PET-OMat-S (machine-learned potential) predicts that Ti$_{3}$NbNi$_{2}$ (Fmm2, #42) has a lowest ω$_{opt}$(Γ) (< 0 if imaginary) of 120.0 cm-1.
HSE06 gives LaCoNiAs2 (I-4m2) (-1% uniaxial strain along [001]) (remark: doubtful) a lowest ω$_{opt}$(Γ) (< 0 if imaginary) of 92.89 cm-1.
MACE-MPA-0 (machine-learned potential) predicts that chromium tetraboride (Immm, #71) has a lowest ω$_{opt}$(Γ) (< 0 if imaginary) of 368.9 cm-1.
HSE06+D3(BJ) predicts that CrIrTe (Cmcm, #63) has a lowest ω$_{opt}$(Γ) (< 0 if imaginary) of 84.21 cm-1.
GFN1-xTB (tight binding) gives Ga$_{2}$Al$_{2}$As$_{3}$Sb (C2, #5) a lowest ω$_{opt}$(Γ) (< 0 if imaginary) of 41.80 cm-1.
SevenNet-0 (machine-learned potential) gives LaCuP (P6$_{3}$/mmc, #194) a lowest ω$_{opt}$(Γ) (< 0 if imaginary) of 51.16 cm-1.
HSE06 gives Nb3Cr (P4/mmm) a lowest ω$_{opt}$(Γ) (< 0 if imaginary) of 121.3 cm-1.
HISS predicts that Heusler ZrAu$_{2}$In has a lowest ω$_{opt}$(Γ) (< 0 if imaginary) of 84.78 cm-1.
PET-MAD-S 1.6 (machine-learned potential) gives Ta$_{2}$Nb$_{7}$ (C2/m, #12) (-1% biaxial strain in the (100) plane) a lowest ω$_{opt}$(Γ) (< 0 if imaginary) of 72.70 cm-1.
GGA-PBEsol gives Pb$_{6}$S$_{5}$ (C2/m, #12) (-1% biaxial strain in the (001) plane) a lowest ω$_{opt}$(Γ) (< 0 if imaginary) of 34.26 cm-1.
SevenNet-l3i5 (machine-learned potential) predicts that Sr$_{3}$GaO (Pm-3m, #221) has a lowest ω$_{opt}$(Γ) (< 0 if imaginary) of 61.73 cm-1.
GGA-PBEsol gives Fe$_{3}$SnAl$_{2}$ (P4/mmm, #123) (on the lattice of Fe3GaAl2) a lowest ω$_{opt}$(Γ) (< 0 if imaginary) of 155.1 cm-1.
r²SCAN+D3(BJ) predicts that CaAgSeCl (R-3m, #166) has a lowest ω$_{opt}$(Γ) (< 0 if imaginary) of 49.94 cm-1.
r²SCAN predicts that TiSi$_{2}$C$_{3}$ (P3m1, #156) has a lowest ω$_{opt}$(Γ) (< 0 if imaginary) of 141.9 cm-1, a Tr(κ$_{L}$)/3 at 300 K of 135.6 W/(m K), an in-plane (⊥ c) lattice thermal conductivity at 300 K of 168.3 W/(m K), a κ$_{L}$ along the c axis at 300 K of 70.12 W/(m K) and an orientation-averaged phonon thermal conductivity at 300 K for isotopically pure material of 154.7 W/(m K).
PET-OMat-S (machine-learned potential) predicts that TiZrMoIr (F-43m, #216) has a lowest ω$_{opt}$(Γ) (< 0 if imaginary) of 157.4 cm-1.
HSE06 predicts that Y2SiSe (P4/mmm) has a lowest ω$_{opt}$(Γ) (< 0 if imaginary) of 101.0 cm-1.